formula & space group & method & remark & result \\
\hline
CrTiHfN3 & I4mm & RPBE & another spin order may be lower & magnetic moment per formula unit 2.13 μB \\
Sr2CaF6 & I4/mmm & r2SCAN meta-GGA & - & magnetic moment per formula unit 0.00 μB \\
Co2Sc3F15 & Pm & r2SCAN+U & - & total magnetic moment 0.00 μB/formula unit \\
Pt14IrMoS16 & Cm & r2SCAN meta-GGA & - & net magnetic moment per formula unit 0.00 μB \\